First-principles data

According to rev-vdW-DF2, ZrSeTe (space group P1) has a volume of the conventional unit cell of 332.6 Å³ and a number of formula units Z of 4.
According to DFT-r2SCAN, GaYO3 (space group Pm-3m) has a volume of the conventional unit cell of 54.92 Å³ and a number of formula units Z of 1.
According to r²SCAN+rVV10, CsNpTe2 (space group R-3m) has a volume of the conventional unit cell (hexagonal axes, Z = 3) of 492.7 Å³.
At the PET-OMAD-S (machine-learned potential) level, C11b CuHf2 shows a volume of the conventional unit cell of 109.0 Å³ and a number of formula units Z of 2.
According to r²SCAN+U, V3Ba2K2F12 (space group P-3) has a volume of the conventional unit cell (Z = 1) of 281.6 Å³.
According to DFT-r2SCAN, Al4Ga2Ba (space group Cmmm) has a volume of the conventional unit cell (Z = 2) of 294.4 Å³.
According to rev-vdW-DF2, KInBiH (space group P3m1) has a volume of the conventional unit cell of 116.0 Å³, a number of formula units Z of 1 and a volume per atom of 29.00 Å³.
At the DFT-r2SCAN level, GeC5Si2 (space group Cm) shows a volume of the conventional unit cell (Z = 2) of 151.9 Å³ and a volume per atom of 9.496 Å³.